First-principles data

Ce3OsI3 (P21/m, monoclinic) by r2SCAN+rVV10 -> average volume per atom 34.9 Å³ per atom
monoclinic ZrO2 (P21/c), La on Zr's site next to interstitial F by HSE06 -> metastable (2-/1-) level relative to the valence band maximum 1.53 eV, metastable (2-/1-) level's depth below the conduction band minimum 3.68 eV
HfTa2Mn9 (R-3m, rhombohedral) by r²SCAN -> Mn–Mn nearest-neighbor distance 2.42 Å, nearest-neighbour Ta–Mn distance 2.83 Å, nearest-neighbour Hf–Mn distance 2.88 Å
TaIr, film with its surfaces parallel to the (101) planes, approximately 11 Å thick, {210} in cubic notation, with rhodium replacing the outermost iridium by LDA -> work function φ 4.44 eV
AlB2N3 (P63mc, hexagonal), at 12 GPa by r²SCAN -> lowest zone-center optical phonon frequency (negative if imaginary) 123.8 1/cm, κl,avg (300 K) 136.7 W m-1 K-1, lattice contribution to the thermal conductivity normal to the c axis at room temperature 162.4 W m-1 K-1, c-axis lattice thermal conductivity at room temperature 85.34 W m-1 K-1, directionally averaged lattice thermal conductivity at room temperature without isotope scattering 147.0 W m-1 K-1
Ca8Ag2Sn (C2/m) by r²SCAN -> N(EF) 0.57 per eV per atom
NaTiSe2 (R-3m, rhombohedral) by r²SCAN -> bulk modulus B0 52 GPa
amorphous hafnium scandium oxynitride (Hf0.82Sc0.18O1.296N0.409) by r2SCAN+rVV10 (remark: a learned potential made the glass) -> vibrational specific heat (harmonic, T = 100 K) 0.119 J/g·K, vibrational specific heat (harmonic, T = 150 K) 0.177 J/g·K, vibrational specific heat (harmonic, T = 200 K) 0.223 J/g·K, vibrational specific heat (harmonic, T = 250 K) 0.257 J/g·K, vibrational specific heat (harmonic, T = 300 K) 0.282 J/g·K, vibrational specific heat (harmonic, T = 400 K) 0.315 J/g·K
NaCa3RuO6 (R-3c, rhombohedral) by r2SCAN + spin-orbit coupling -> μ_orb of O (spins ∥ c) 0.003 μ_B, orbital moment μL of O for spins parallel to the a axis 0.003 μ_B
CdAlSbTe (R3m, rhombohedral), evaluated at temperature T = 300 K by r2SCAN+rVV10 -> cutoff frequency for 50% of the phonon heat transport 42 1/cm, cutoff frequency for 90% of the phonon heat transport 85 1/cm
F-43m zinc telluride (100)/Pbcm CaNb2O4 (100) heterojunction by r2SCAN+rVV10 with HSE06 band edges -> ΔEv (film relative to the substrate) -0.83 eV, ΔEc (film relative to the substrate) -0.89 eV
Al3GaO4 (P1), +1.2% uniaxial strain along [001] by r²SCAN -> average volume per atom 14.8 Å³ per atom
CaCr2O4 (Pnma, orthorhombic), (101) surface, O-terminated, with O and Cr beneath, from the bulk band edges by HSE06 -> surface EA 2.14 eV
Ia-3 Mg3P2(100) on Fd-3m Ge(100) by r2SCAN+rVV10 -> ideal work of separation (W_sep) 1.43 J m⁻², shortest interatomic distance across the interface 2.35 Å, interfacial dipole energy -0.0168 eV
Zn2Ga5 (C2/c) by r²SCAN -> average volume per atom 17.1 Å³ per atom
W2VSnSe8 (P3m1, trigonal) by r2SCAN+rVV10 -> formation enthalpy -0.41 eV per atom
Au2SnP2 (Cmcm, orthorhombic) by r²SCAN -> real part ε1 of the complex permittivity for 633 nm light 0.58, imaginary part of the dielectric function at 633 nm 14
MoTeS (R3m, rhombohedral) by r2SCAN+rVV10 -> average volume of molybdenum atoms by Bader partitioning 14.3 Å³, average volume of tellurium atoms by Bader partitioning 27.5 Å³, average volume of sulfur atoms by Bader partitioning 22.6 Å³
Ba2LaMoO6 (C2/m, monoclinic) by r2SCAN+U -> conduction-band density-of-states effective mass 2.1 mₑ, effective density of states in the conduction band at room temperature 7.4e+19 cm⁻³, energy offset of the next same-spin conduction band 0.20 eV, hole eff. mass 6.9 mₑ, effective hole mass for density of states calculations 13 mₑ, effective density of states in the valence band at room temperature 1.2e+21 cm⁻³
La2Pd3PtAgGa3 (Cm, monoclinic) by N12 -> density of states N(E) averaged over approximately EF ± 0.4 eV 0.588 states/eV per atom
AlGaN2 (000-1) covered by yttrium monotelluride by r2SCAN with HSE06 band edges (remark: this method failed its lab check) -> electron barrier height 2.69 eV, hole barrier height 1.49 eV
Mg3Zr2O7 (Cmcm, orthorhombic) by r2SCAN with the gap of HSE06, with independent particles -> extinction coefficient k of the film at 193 nm 0.43, film n at 193 nm 2.65
CaAu3Si (I4mm) by HSE06 (remark: doubtful: it relaxed to a cell whose proportions differ from the given one's by over 8%) -> formation enthalpy -0.48 eV per atom
AuSb3 (R-3m) by r2SCAN+rVV10 -> unscreened plasma frequency 8.81 eV, vF,rms 12.9 ×10⁵ m/s, interconnect figure of merit ρλ 8.81 ×10⁻¹⁶ Ω m², ωp,min 8.60 eV, max. plasma freq. 9.21 eV, best-axis ρλ 8.35 ×10⁻¹⁶ Ω m²